Compound	Symmetry	Method	Result
Ag7Te3Se	Cm	r2SCAN+rVV10	number of 4p electrons per selenium atom in filled states 4.9; selenium 4p band centre (filled states only, Fermi level at zero) -3.04 eV
Sr3Ca2Au2	C2/m	r2SCAN	number of 5d electrons per gold atom in filled states 9.9; gold 5d band centre (filled states only, Fermi level at zero) -4.77 eV
LaAgC (lanthanum silver carbide)	C2/m	r2SCAN	number of 2p electrons per carbon atom in filled states 3.0; carbon 2p band centre (filled states only, Fermi level at zero) -4.26 eV
Sr2AuSi	P21/m	r2SCAN	number of 5d electrons per gold atom in filled states 9.7; gold 5d band centre (filled states only, Fermi level at zero) -4.97 eV; number of 3p electrons per silicon atom in filled states 4.0; silicon 3p band centre (filled states only, Fermi level at zero) -1.89 eV
Al$_{2}$Si$_{2}$O$_{5}$(OH)$_{4}$	Cc	r2SCAN+rVV10	number of 2p electrons per oxygen atom in filled states 5.1; occupied O 2p band center relative to the valence band maximum -2.94 eV
RbH$_{2}$PO$_{2}$ (rubidium hypophosphite)	Pnma	r2SCAN	number of 4p electrons per rubidium atom in filled states 6.0; occupied Rb 4p band center relative to the valence band maximum -8.17 eV; number of 1s electrons per hydrogen atom in filled states 1.1; occupied H 1s band center relative to the valence band maximum -3.71 eV; number of 3p electrons per phosphorus atom in filled states 1.9; occupied P 3p band center relative to the valence band maximum -4.66 eV
LaMg4Cu	P-62m	r2SCAN	number of 5d electrons per lanthanum atom in filled states 3.1; lanthanum 5d band centre (filled states only, Fermi level at zero) -1.23 eV; number of 4f electrons per lanthanum atom in filled states 0.1; lanthanum 4f band centre (filled states only, Fermi level at zero) -1.04 eV; number of 3d electrons per copper atom in filled states 9.8; copper 3d band centre (filled states only, Fermi level at zero) -2.97 eV
Lu$_{2}$GeO$_{5}$	Pnma	r2SCAN	number of 4p electrons per germanium atom in filled states 1.0; occupied Ge 4p band center relative to the valence band maximum -4.40 eV; number of 2p electrons per oxygen atom in filled states 5.0; occupied O 2p band center relative to the valence band maximum -2.35 eV